crystal, space group, functional, Fe 3d PDOS per atom integrated over occupied states, Fe 3d-band center vs. EF (occupied states) [eV], Ni 3d PDOS per atom integrated over occupied states, Ni 3d-band center vs. EF (occupied states) [eV], Pt 5d PDOS per atom integrated over occupied states, Pt 5d-band center vs. EF (occupied states) [eV]
FeNiPt2, P4/mmm, r2SCAN meta-GGA, 6.5, -3.37, 8.7, -1.96, 9.0, -3.75